{"formula": "Sc3Ti2N4", "sg": "C2/m", "xc": "DFT-r2SCAN", "r2SCAN resistivity of a square wire of width 8 nm at 300 K, including any spin-orbit correction [μΩ·cm]": 52.8, "Drude momentum relaxation time of electrons at 300 K in r2SCAN, with any spin-orbit coupling correction included [fs]": 15.6, "electrical resistivity due to phonon scattering at 77 K in the Ziman approximation, using r2SCAN with any correction for spin-orbit interaction [μΩ·cm]": 1.85, "ħω_p (r2SCAN, incl. any SOC correction) [eV]": 2.73, "temperature coefficient of the phonon-limited resistivity at 300 K (r2SCAN, with any spin-orbit correction) [% per K]": 0.481, "ρ_max/ρ_min over directions (r2SCAN, SOC-corrected where applicable)": 1.64}
{"formula": "CaYH4", "sg": "P4/mmm", "case": "spin-orbit: if heavy", "xc": "DFT-r2SCAN", "r2SCAN resistivity of a square wire of width 8 nm at 300 K, including any spin-orbit correction [μΩ·cm]": 39.4}
{"formula": "Mg2Zr3H10", "sg": "R-3m", "case": "spin-orbit: if heavy", "xc": "DFT-r2SCAN", "r2SCAN resistivity of a square wire of width 8 nm at 300 K, including any spin-orbit correction [μΩ·cm]": 24.1}
{"formula": "VRu4Ga3", "sg": "I4/mmm", "xc": "DFT-r2SCAN", "r2SCAN resistivity of a square wire of width 8 nm at 300 K, including any spin-orbit correction [μΩ·cm]": 30.0, "Drude momentum relaxation time of electrons at 300 K in r2SCAN, with any spin-orbit coupling correction included [fs]": 11.9, "electrical resistivity due to phonon scattering at 77 K in the Ziman approximation, using r2SCAN with any correction for spin-orbit interaction [μΩ·cm]": 2.69, "ħω_p (r2SCAN, incl. any SOC correction) [eV]": 4.55, "temperature coefficient of the phonon-limited resistivity at 300 K (r2SCAN, with any spin-orbit correction) [% per K]": 0.369, "electrical resistivity anisotropy ratio (max/min)": 1.45}
{"formula": "Sc2AsSe", "sg": "P63/mmc", "xc": "DFT-r2SCAN", "r2SCAN resistivity of a square wire of width 8 nm at 300 K, including any spin-orbit correction [μΩ·cm]": 31.9, "Drude momentum relaxation time of electrons at 300 K in r2SCAN, with any spin-orbit coupling correction included [fs]": 14.1, "electrical resistivity due to phonon scattering at 77 K in the Ziman approximation, using r2SCAN with any correction for spin-orbit interaction [μΩ·cm]": 2.99, "ħω_p (r2SCAN, incl. any SOC correction) [eV]": 3.61, "temperature coefficient of the phonon-limited resistivity at 300 K (r2SCAN, with any spin-orbit correction) [% per K]": 0.381, "ρ_max/ρ_min over directions (r2SCAN, SOC-corrected where applicable)": 3.86}
{"formula": "ordered Zr0.2Ti0.8C", "sg": "C2/m", "xc": "DFT-r2SCAN", "r2SCAN resistivity of a square wire of width 8 nm at 300 K, including any spin-orbit correction [μΩ·cm]": 45.5, "Drude momentum relaxation time of electrons at 300 K in r2SCAN, with any spin-orbit coupling correction included [fs]": 24.6, "electrical resistivity due to phonon scattering at 77 K in the Ziman approximation, using r2SCAN with any correction for spin-orbit interaction [μΩ·cm]": 0.59, "ħω_p (r2SCAN, incl. any SOC correction) [eV]": 3.66, "temperature coefficient of the phonon-limited resistivity at 300 K [% per K]": 0.529, "ρ_max/ρ_min over directions (r2SCAN, SOC-corrected where applicable)": 1.07}